compound  space group  functional  electronic heat capacity coefficient γ [mJ/(mol K²)]  observed
HfFeRhIn  No. 216  PBEsol+DMFT  2.392  -
TiN  No. 187  PBEsol+DMFT  8.774  TiN (B1, Fm-3m): Sommerfeld coefficient 3.3 mJ/(mol K²) (low-temperature specific heat)
TiPtAu  P4/nmm  PBEsol+DMFT  3.447  -
TiTaNb  No. 156  PBEsol+DMFT  11.316  -